DFT results

rhombohedral AgAu3S2 in R-3m, rhombohedral; r2SCAN+SOC; undoped conductivity over relaxation time (a, 900 K): 0.00038 ×10¹⁸ per Ω m s; undoped conductivity over relaxation time (c, 900 K): 0.00029 ×10¹⁸ per Ω m s
triclinic La2Y5Sc2 in P-1, triclinic; r2SCAN meta-GGA; elastic constant (C24): 7.0 GPa; elastic constant (C25): 4.8 GPa; elastic constant (C26): -2.9 GPa; elastic constant (C34): -3.3 GPa; elastic constant (C35): -9.5 GPa; elastic constant (C36): -7.0 GPa
tetragonal CaAg2Ga2 in P4/nmm, tetragonal; DFT (PBEsol) (remark: without LO-TO splitting); highest zone-center phonon frequency: 213 cm-1
triclinic Tb2Cu(SO4)2(TeO3)2 in P-1, triclinic; HSE06 hybrid DFT (remark: 4f levels left out); calculated band gap: 4.34 eV